Calculated properties

r2SCAN+rVV10 predicts that K2TlTeS (P21/m) has an absorption cross section per particle volume (C_abs/V) for a small sphere immersed in water, 400 to 700 nm of 9.0 μm²/μm³ and an absorption cross section per particle volume (C_abs/V) for a small sphere immersed in water, 700 to 1350 nm of 12 μm²/μm³.